First-principles data

According to PBE, Ba2MnOs4Si4 (Cmcm, orthorhombic) (remark: another spin order may be lower) has a magnetic moment per formula unit of 3.95 μB.

According to LDA, FeCo2Pd (Pmmm, orthorhombic) (remark: another spin order may be lower) has a magnetic moment per formula unit of 6.18 μB.

At the r2SCAN+rVV10 level, Cs3CdBr4Cl (I4/mcm, tetragonal) shows a magnetic moment per formula unit of 0.00 μB.

According to GAM, TiPd3Zn2 (P4/mmm, tetragonal) has a magnetic moment per formula unit of 0.39 μB.